DFT results

According to r2SCAN, Ti₅Ge₃ (P6₃/mcm, #193) has a unit cell volume (Z = 2) of 256.3 Å³.
At the r²SCAN+rVV10 level, BaCoGa (P4/nmm, #129) shows a unit cell volume of 172.0 Å³ and a number of atoms in the cell of 6.
According to r2SCAN, SrGa₂Si₂ (I4/mmm, #139) has a unit cell volume of 203.9 Å³ and a number of atoms in the cell of 10.
According to r²SCAN+rVV10, Sr₂NiAu₃Zn₄ (Amm2, #38) has a unit cell volume (20 atoms) of 400.2 Å³.
At the r2SCAN level, CuTaTc₂S₄ (P1̄, #2) shows a unit cell volume of 273.4 Å³, a number of atoms in the cell of 16 and a volume per atom of 17.09 Å³.
At the PBE level, SiC (Aem2, #39) shows a unit cell volume of 268.6 Å³ and a number of formula units Z of 12.
According to LDA, In₂AlBP₄ (Amm2, #38) has a unit cell volume (16 atoms) of 316.7 Å³.
According to r2SCAN, Chevrel-phase YMo₆Se₈ has a unit cell volume (hexagonal axes) of 927.0 Å³, a number of atoms in the cell of 45 and a volume per atom of 20.60 Å³.
At the r²SCAN+rVV10 level, Ta₃Se₂ (I4/mmm, #139) shows a unit cell volume (Z = 2) of 194.0 Å³.
At the r²SCAN+SOC level, TiTa2Ru (I4/mmm) shows a unit cell volume (16 atoms) of 261.8 Å³.
According to r2SCAN, Fe₄CoNi (C2/m, #12) has a unit cell volume of 137.8 Å³, a number of formula units Z of 2 and a volume per atom of 11.48 Å³.
At the LDA level, Mg₂PCl (R3m, #160) (remark: doubtful: it relaxed to a cell whose proportions differ from the given one's by over 8%) shows a unit cell volume (hexagonal axes) of 285.3 Å³, a number of atoms in the cell of 12 and a volume per atom of 23.78 Å³.